formula; space group; method; formation energy from the elements [eV per atom]
KCuVF7; C2/c; r2SCAN+U; -2.7